Simulation summary

Task: estimate the LDA+SOC result for tetragonal InPd3Zn2 (P4/mmm) (-3.6% uniaxial strain along [100]).
Answer: density of states within about 0.2 eV of the Fermi level 0.311 states/eV per atom

Task: estimate the HSE06 hybrid DFT result for tetragonal Ba2CuO4 (I4/mmm) (on the lattice of Ba2AgO4).
Answer: density of states within about 0.2 eV of the Fermi level 0.154 states/eV per atom

Task: estimate the HSE12s result for NiPt2Cu3 (Pmmm).
Answer: density of states within about 0.2 eV of the Fermi level 0.263 states/eV per atom, spin polarisation near the Fermi level -21.12 % and largest spin moment on one atom 1.615 μB

Task: estimate the r2SCAN meta-GGA result for orthorhombic Cu2Lu3MgRh3 (Amm2).
Answer: density of states within about 0.2 eV of the Fermi level 0.396 states/eV per atom

Q: What does r2SCAN meta-GGA give for Ti2Rh3 (I4/mmm)?
A: The density of states within about 0.2 eV of the Fermi level is 0.680 states/eV per atom.

Task: estimate the DFT (PBEsol) result for rhombohedral Ag4Bi2Ca (R-3m).
Answer: density of states within about 0.2 eV of the Fermi level 0.193 states/eV per atom, elastic constant C11 114.5 GPa, elastic constant C12 53.72 GPa, elastic constant C13 36.73 GPa, elastic constant C33 69.41 GPa and elastic constant C44 4.95 GPa

Q: What does HSE06 hybrid DFT give for cubic NbRhV4 (F-43m)?
A: The density of states within about 0.2 eV of the Fermi level is 0.809 states/eV per atom.

Task: estimate the DFT (PBEsol) result for the (110) surface of Fe4Co3PtNi2 (P4mm) (8.0 Å film).
Answer: density of states within about 0.2 eV of the Fermi level 0.818 states/eV per atom, spin polarisation near the Fermi level -56.56 % and largest spin moment on one atom 2.958 μB

Q: What does r²SCAN-L give for trigonal ordered Zr0.5Ti0.5C (P-3m1) (on the lattice of ZrTiN2)?
A: The density of states within about 0.2 eV of the Fermi level is 0.161 states/eV per atom.

Task: estimate the WC result for a thin film exposing the (100) face of Au3Mn (about 8 Å thick, with Cu for the outermost Au).
Answer: density of states within about 0.2 eV of the Fermi level 0.436 states/eV per atom, spin polarisation near the Fermi level -31.05 % and largest spin moment on one atom 4.491 μB

Task: estimate the DFT (PBEsol) result for tetragonal Ag2NiY3 (P4/mmm).
Answer: density of states within about 0.2 eV of the Fermi level 0.734 states/eV per atom, shear modulus (Hill average) 30.66 GPa, Young's modulus (Hill average) 81.62 GPa, elastic constant C11 118.4 GPa, elastic constant C12 58.25 GPa and elastic constant C13 63.79 GPa

Q: What does PBEsol+SOC give for tetragonal MoSi6Zr (P4/mmm) (on the lattice of ZrMoAl6)?
A: The density of states within about 0.2 eV of the Fermi level is 0.690 states/eV per atom, the largest spin moment on one atom is 0.332 μB and the largest orbital moment on one atom, in size is 0.011 μB.

Task: estimate the BEEF-vdW result for a (10-10) film of MgIn2As2 (about 10 Å thick (on the ordered crystal's own axes), with Tl for the outermost In).
Answer: density of states within about 0.2 eV of the Fermi level 0.612 states/eV per atom

Q: What does DFT-LDA give for AgCuS6 (C2/m)?
A: The density of states within about 0.2 eV of the Fermi level is 0.344 states/eV per atom.

Task: estimate the r2SCAN meta-GGA result for hcp Al (+5.4% shear strain between [0001] and [11-20]).
Answer: density of states within about 0.2 eV of the Fermi level 0.387 states/eV per atom and mean Fermi velocity 14.80 10⁵ m/s

Task: estimate the DFT (PBEsol) result for the (001) surface of Sr3ZnIn (Cmcm) (5.6 Å film).
Answer: density of states within about 0.2 eV of the Fermi level 0.795 states/eV per atom

Task: estimate the r2SCAN meta-GGA result for the (110) surface of YWC2 (Pnma) (7.2 Å film).
Answer: density of states within about 0.2 eV of the Fermi level 0.380 states/eV per atom

Q: What does DFT (PBEsol) give for tetragonal IrNb (P4/mmm) (-1.5% uniaxial strain along [100], other dimensions held)?
A: The density of states within about 0.2 eV of the Fermi level is 0.809 states/eV per atom, the mean Fermi velocity is 6.274 10⁵ m/s, the energy relative to the unstrained cell is 6.092 meV/atom and the uniaxial stress, positive in tension is -7.659 GPa.

Task: estimate the DFT-LDA result for tetragonal NiTa2W (P4/mmm).
Answer: density of states within about 0.2 eV of the Fermi level 0.959 states/eV per atom and mean Fermi velocity 3.214 10⁵ m/s

Q: What does DFT (PBEsol) give for tetragonal B2CHoRh2 (I4/mmm) (remark: not the ground state)?
A: The density of states within about 0.2 eV of the Fermi level is 1.326 states/eV per atom, the spin polarisation near the Fermi level is -73.80 % and the largest spin moment on one atom is 3.692 μB.

Q: What does WC give for tetragonal Ni2Sc3Zn (P4/mmm)?
A: The density of states within about 0.2 eV of the Fermi level is 0.660 states/eV per atom.

Task: estimate the DFT (PBEsol) result for orthorhombic Cu2SbTe (Amm2).
Answer: density of states within about 0.2 eV of the Fermi level 0.394 states/eV per atom, mean Fermi velocity 7.460 10⁵ m/s, shear modulus (Hill average) 25.65 GPa, Young's modulus (Hill average) 67.51 GPa, Drude plasma energy (mean over directions) 6.074 eV and resistivity times mean free path, ρλ (mean over directions) 12.42 10⁻¹⁶ Ω m²

Q: What does HSE06 hybrid DFT give for orthorhombic AsW (Pnma) (on the lattice of WP)?
A: The density of states within about 0.2 eV of the Fermi level is 0.260 states/eV per atom, the shear modulus (Hill average) is 147.8 GPa, the Young's modulus (Hill average) is 389.0 GPa, the Poisson's ratio (Hill average) is 0.316, the longitudinal speed of sound in a polycrystal is 6.051 km/s and the transverse speed of sound in a polycrystal is 3.141 km/s.

Q: What does WC give for tetragonal SiTiV (P4/nmm)?
A: The density of states within about 0.2 eV of the Fermi level is 0.535 states/eV per atom.

Task: estimate the MS2 result for rhombohedral C2NbTi (R3m).
Answer: density of states within about 0.2 eV of the Fermi level 0.477 states/eV per atom and mean Fermi velocity 3.224 10⁵ m/s

Q: What does DFT-LDA give for monoclinic HgPb2Se4Sn (P2/m)?
A: The density of states within about 0.2 eV of the Fermi level is 0.168 states/eV per atom, the shear modulus (Hill average) is 22.40 GPa, the Young's modulus (Hill average) is 59.98 GPa, the Poisson's ratio (Hill average) is 0.339, the longitudinal speed of sound in a polycrystal is 3.274 km/s and the transverse speed of sound in a polycrystal is 1.617 km/s.

Task: estimate the r2SCAN meta-GGA result for tetragonal HgPt2Sc (P4/mmm).
Answer: density of states within about 0.2 eV of the Fermi level 0.445 states/eV per atom, mean Fermi velocity 5.549 10⁵ m/s, Poisson's ratio (Hill average) 0.376, longitudinal speed of sound in a polycrystal 3.837 km/s, transverse speed of sound in a polycrystal 1.713 km/s and elastic Debye temperature 222.1 K

Task: estimate the OFR2 result for trigonal AgInTe2 (P3m1).
Answer: density of states within about 0.2 eV of the Fermi level 0.150 states/eV per atom

Task: estimate the DFT-LDA result for rhombohedral AgAu2Sn4 (R-3m) (at 1.5 GPa).
Answer: density of states within about 0.2 eV of the Fermi level 0.401 states/eV per atom

Task: estimate the BEEF-vdW result for trigonal Fe5Pb (P-3m1).
Answer: density of states within about 0.2 eV of the Fermi level 0.658 states/eV per atom, spin polarisation near the Fermi level -32.29 % and largest spin moment on one atom 2.620 μB

Task: estimate the HSE06 hybrid DFT result for cubic PdTiZn2 (110) (F-43m) (6.5 Å film).
Answer: density of states within about 0.2 eV of the Fermi level 0.524 states/eV per atom

Task: estimate the r²SCAN+SOC result for rhombohedral Co3GaSc2 (R-3m) (at 5 GPa).
Answer: density of states within about 0.2 eV of the Fermi level 1.092 states/eV per atom